Within r2SCAN+U, Bi2CoSnO6 (space group P21/c) is found to have a formation energy from the elements of -1.49 eV/atom.
Within DFT-HSE06, Ba2NiZn (space group R3m) is found to have a formation energy from the elements of -0.11 eV/atom.
In2Si (space group C2/m) was studied in PET-OMAD-S (machine-learned potential), where its formation energy from the elements equals 0.19 eV/atom.
ZrNb5C4 (space group C2/m) was studied in DFT-r2SCAN, where its formation energy from the elements equals -0.63 eV/atom.
Within DFT-r2SCAN, Cs3KZn2Sn2 (space group Pm) is found to have a formation energy from the elements of -0.25 eV/atom.
Li2SO4·H2O (space group P21) was studied in HSE06+D3, where its formation energy from the elements equals -1.76 eV/atom. When it is measured, the formation enthalpy is -1.797 eV/atom (monoclinic).
Ti7VO8(SO4)8 (space group P1) was studied in DFT-r2SCAN, where its formation energy from the elements equals -2.18 eV/atom.
In3GaAs4 (space group Pmm2) was studied in r2SCAN+D4, where its formation energy from the elements equals -0.38 eV/atom.
Within DFT-r2SCAN, HfCrC (space group P-62m) is found to have a formation energy from the elements of -0.22 eV/atom.
Within DFT-r2SCAN, Fe5Si (space group Cmmm) is found to have a formation energy from the elements of -0.13 eV/atom.
Within AM05, InAl2 (space group I4/mmm) is found to have a formation energy from the elements of 0.12 eV/atom.
La3Si3Sb (space group Cmcm) was studied in DFT-r2SCAN, where its formation energy from the elements equals -0.83 eV/atom.
Li2GeO3 (space group Cmc21) was studied in DFT (LDA) (remark: doubtful: it includes the strain energy of another functional's geometry), where its formation energy from the elements equals -2.20 eV/atom.
Within DFT-PBEsol, CaAl2Te2Se2 (space group Pnc2) is found to have a formation energy from the elements of -0.96 eV/atom.
Ni4FeS4 (space group I-42m) was studied in DFT-r2SCAN, where its formation energy from the elements equals -0.41 eV/atom.
Na2LiNb3Rh3In3 (space group Imm2) was studied in DFT-r2SCAN, where its formation energy from the elements equals -0.20 eV/atom.
La4Ti3O12 (space group R-3) was studied in DFT-PBEsol, where its formation energy from the elements equals -3.43 eV/atom.
Within r2SCAN+rVV10, Cs2YAcS4 (space group P2/m) is found to have a formation energy from the elements of -2.16 eV/atom.
Within DFT-r2SCAN, Ba3SrRe2O9 (space group P-3m1) is found to have a formation energy from the elements of -2.57 eV/atom.
Within DFT-r2SCAN, CaCuSn2 (space group Cmcm) is found to have a formation energy from the elements of -0.40 eV/atom.
Within DFT-PBEsol, TaTiSi4 (space group Cm) is found to have a formation energy from the elements of -0.18 eV/atom.
Within r2SCAN+rVV10, Rb2UPo3 (space group C2/m) is found to have a formation energy from the elements of -0.96 eV/atom.
Within DFT-r2SCAN, Nb4Zn (space group C2/m) is found to have a formation energy from the elements of 0.02 eV/atom.
Au6Sb3Te2Se (space group Cm) was studied in DFT-r2SCAN, where its formation energy from the elements equals -0.02 eV/atom.
LaRhO3 (space group Pnma) was studied in r2SCANh, where its formation energy from the elements equals -2.44 eV/atom.
Ca3FeRhO6 (space group R-3c) was studied in r2SCAN+U, where its formation energy from the elements equals -2.45 eV/atom.
Ba4CaZnSe2O12 (space group R-3m) was studied in DFT-HSE06, where its formation energy from the elements equals -1.98 eV/atom.
Au2CuSn (space group R3m) was studied in DFT-PBEsol, where its formation energy from the elements equals -0.03 eV/atom.
Within DFT-r2SCAN, Sr3RhO5 (space group Pnma) is found to have a formation energy from the elements of -2.26 eV/atom.
Within DFT-r2SCAN, CdZn4TeSe4 (space group Imm2) is found to have a formation energy from the elements of -0.76 eV/atom.
Within DFT-r2SCAN, Ti3TeSe5 (space group P31m) (remark: doubtful: it includes the strain energy of another functional's geometry) is found to have a formation energy from the elements of -1.22 eV/atom.
SrCa6La (space group C2/m) was studied in DFT-r2SCAN, where its formation energy from the elements equals 0.04 eV/atom.